Simulation summary

kesterite ZnAg2GeS4, missing Ge atom (VGe)
functional: HSE06
remark: further charges may be stable
trap level Et − Ev (2+/0): 0.91 eV
trap depth Ec − Et (2+/0): 1.24 eV
trap level Et − Ev (0/2-): 1.66 eV
trap depth Ec − Et (0/2-): 0.50 eV

Cu5Nb (Cmmm)
functional: r2SCAN
min. optical phonon freq. at Γ (imag. as negative): -41.86 cm⁻¹

CuNiAgTa (I-4m2)
functional: PBEsol
remark: without LO-TO splitting
highest-frequency Γ mode without LO–TO splitting: 219 cm⁻¹

Co4B6O13 (I-43m)
functional: r²SCAN+U
F_vib(50 K): 110 meV/atom
F_vib(100 K): 109 meV/atom
F_vib(200 K): 105 meV/atom
F_vib(298 K): 96 meV/atom
F_vib(600 K): 40 meV/atom
F_vib(1000 K): -82 meV/atom